Simulation summary

r2SCAN predicts that C2 Ga2 Ta3 V1 (P3m1, #156) has a distance to the convex hull of 16 meV atom⁻¹, a cohesive energy of 6.75 eV atom⁻¹, an electronic DOS g(E_F) of 0.38 per eV per atom, an unenhanced Sommerfeld coefficient γ of 7.20 mJ/(mol K²), a calculated density of 11.54 g cm⁻³ and a spin-orbit-corrected formation energy per atom of -0.567 eV atom⁻¹.
r2SCAN predicts that MoFe3 (Pm-3n) has a distance to the convex hull of 157 meV atom⁻¹, a cohesive energy of 4.75 eV atom⁻¹, an electronic DOS g(E_F) of 0.24 per eV per atom, an unenhanced Sommerfeld coefficient γ of 2.28 mJ/(mol K²) and a calculated density of 8.64 g cm⁻³.
PBEsol+DMFT gives the (001) surface of Ti2Nb2C3 (C2/m) (5.3 Å film) a Sommerfeld coefficient γ of 15.876 mJ/(mol K²).
r2SCAN predicts that Ni4TiS4 (I-42m) has a distance to the convex hull of 131 meV atom⁻¹, a cohesive energy of 4.54 eV atom⁻¹, an electronic DOS g(E_F) of 0.69 per eV per atom, an unenhanced Sommerfeld coefficient γ of 14.67 mJ/(mol K²) and a calculated density of 4.89 g cm⁻³.
PET-OMAD-S (machine-learned potential) gives Pd1 Pt1 (P-6m2, #187) a 298.15 K entropy of 78.16 J/(mol K).
PBEsol+DMFT gives Fe1 Mn5 (Cmmm, #65) a Sommerfeld coefficient γ of 43.608 mJ/(mol K²).
r2SCAN gives Ge1 Nb2 Si1 V2 (P4mm, #99) a distance to the convex hull of 26 meV atom⁻¹, a cohesive energy of 5.73 eV atom⁻¹, an electronic DOS g(E_F) of 0.41 per eV per atom, an unenhanced Sommerfeld coefficient γ of 5.82 mJ/(mol K²) and a calculated density of 7.17 g cm⁻³.
PBEsol+DMFT predicts that a (001) slab of Cu1 Pt2 (around 11 angstroms thick, outermost platinum swapped out for palladium) has a Sommerfeld coefficient γ of 10.008 mJ/(mol K²).
PBEsol+DMFT gives Bi1 Se2 Ti1(11-20) (P-6m2, #187) (slab thickness = 5.2 Å) a Sommerfeld coefficient γ of 3.956 mJ/(mol K²).
r2SCAN predicts that Ag2 Ru1 Sc8 (C2/m, #12) has a distance to the convex hull of 23 meV atom⁻¹, a cohesive energy of 4.28 eV atom⁻¹, an electronic DOS g(E_F) of 0.36 per eV per atom, an unenhanced Sommerfeld coefficient γ of 9.3 mJ/(mol K²) and a calculated density of 4.76 g cm⁻³.
r2SCAN predicts that alpha-Ti has a superconducting pairing gap of 0.33 meV, a relative width of the superconducting gap distribution of 62 %, a London penetration depth λ_L of 63 nm, a superconducting coherence length of 150 nm, an electronic heat capacity coefficient renormalised by electron-phonon coupling of 2.9 mJ/(K² mol of formula units) and an electronic density of states N(E_F) for both spin directions of 0.78 per eV per atom. Experiment gives Ti (P63/mmc) a Sommerfeld coefficient of 3.3 mJ/(mol K²) (normal state).
PBEsol+DMFT predicts that Co2 Ga2 Hf2 Ir1 Rh1 (P-4m2, #115) has a Sommerfeld coefficient γ of 38.272 mJ/(mol K²).
r2SCAN gives Ir3 La1 P1 (I4mm, #107) a distance to the convex hull of 33 meV atom⁻¹, a cohesive energy of 6.58 eV atom⁻¹, an electronic DOS g(E_F) of 0.50 per eV per atom, an unenhanced Sommerfeld coefficient γ of 5.85 mJ/(mol K²), a calculated density of 14.21 g cm⁻³ and a spin-orbit-corrected formation energy per atom of -0.824 eV atom⁻¹.
PBEsol+DMFT predicts that Ni2 Y1 Zn3 (P6/mmm, #191) has a Sommerfeld coefficient γ of 9.996 mJ/(mol K²).
r2SCAN predicts that Cr1 Pt3 Si4 Y2 (P-4m2, #115) has a distance to the convex hull of 0.0 meV atom⁻¹, a cohesive energy of 5.79 eV atom⁻¹, an electronic DOS g(E_F) of 0.29 per eV per atom, an unenhanced Sommerfeld coefficient γ of 6.7 mJ/(mol K²), a calculated density of 9.03 g cm⁻³ and a spin-orbit-corrected formation energy per atom of -1.042 eV atom⁻¹.
r2SCAN gives Mg3 Ni20 P6 (Fm-3m, #225) a C_v(50 K) of 125 J/(mol K), a C_v(100 K) of 345 J/(mol K), a C_v(200 K) of 563 J/(mol K), a C_v(298 K) of 641 J/(mol K), a C_v(600 K) of 702 J/(mol K) and a C_v(1000 K) of 716 J/(mol K).
r2SCAN gives Ba3Zr2O6 (I4/mmm) a distance to the convex hull of 102 meV atom⁻¹, a cohesive energy of 6.31 eV atom⁻¹, an electronic DOS g(E_F) of 0.10 per eV per atom, an unenhanced Sommerfeld coefficient γ of 2.6 mJ/(mol K²) and a calculated density of 5.96 g cm⁻³.
PBEsol+DMFT gives Ni5Cu (P-6m2) a Sommerfeld coefficient γ of 138.90 mJ/(mol K²).
r2SCAN predicts that NdSF (P4/nmm) has a phonon contribution to the entropy (T = 50 K) of 5.7 J/(mol K), a phonon contribution to the entropy (T = 100 K) of 23.1 J/(mol K), a phonon contribution to the entropy (T = 200 K) of 57.9 J/(mol K), a phonon contribution to the entropy (T = 298 K) of 84.0 J/(mol K), a phonon contribution to the entropy (T = 600 K) of 133.5 J/(mol K) and a phonon contribution to the entropy (T = 1000 K) of 171.3 J/(mol K).
r2SCAN predicts that B2 ZrRu (Pm-3m, #221) has a C_v(50 K) of 10.4 J/(mol K), a C_v(100 K) of 30.6 J/(mol K), a C_v(200 K) of 43.6 J/(mol K), a C_v(298 K) of 47.0 J/(mol K), a C_v(600 K) of 49.2 J/(mol K) and a C_v(1000 K) of 49.6 J/(mol K).
PET-OMat, harmonic, at constant volume, on a structure that the potential relaxed and DFT didn't predicts that Co1 Hf1 O6 Sn1 (P321, #150) has a harmonic vibrational heat capacity at T = 298 K using a machine-learning force field (MLFF) of 170.1 J/(mol K).
PBEsol+DMFT predicts that NbCo2Pb (Fm-3m) has a Sommerfeld coefficient γ of 31.328 mJ/(mol K²).
PBEsol+DMFT predicts that Ge2 Mo1 Zr2 (P4/mbm, #127) has a Sommerfeld coefficient γ of 3.655 mJ/(mol K²).
r2SCAN gives Ni0.52Hf0.35Al0.13 glass (remark: a learned potential made the glass; some cells are partly ordered) a vibrational entropy (300 K) of 4.14 k_B per atom and a zero-point vibrational energy of 31.4 meV atom⁻¹.